{"compound": "In2Al2NSb3", "space_group": "#156", "method": "LDA", "unit cell volume [Å³]": 209.6, "number of formula units Z": 1}
{"compound": "TiRh3", "space_group": "R-3m", "method": "MS-PBEl", "unit cell volume (hexagonal axes) [Å³]": 167.5, "number of atoms in the cell": 12}
{"compound": "Cs4BrCl3", "space_group": "Im-3m", "method": "PET-OMat-S (machine-learned potential)", "unit cell volume (16 atoms) [Å³]": 618.2}
{"compound": "Pb", "space_group": "#225", "method": "PET-OMAD-S (machine-learned potential)", "unit cell volume (4 atoms) [Å³]": 120.2}
{"compound": "GdCo2In", "space_group": "#51", "method": "r2SCAN", "unit cell volume (Z = 2) [Å³]": 147.4}
{"compound": "Hf16Ni31HgAl16", "space_group": "#8", "method": "r2SCAN", "unit cell volume [Å³]": 1784, "number of atoms in the cell": 128, "volume per atom [Å³]": 13.94}
{"compound": "Ir2MnSi", "space_group": "#139", "method": "r2SCAN", "unit cell volume [Å³]": 107.2, "number of atoms in the cell": 8, "volume per atom [Å³]": 13.40}
{"compound": "HoOCl", "space_group": "#166", "method": "r²SCAN+rVV10", "unit cell volume (hexagonal axes, Z = 6) [Å³]": 337.9}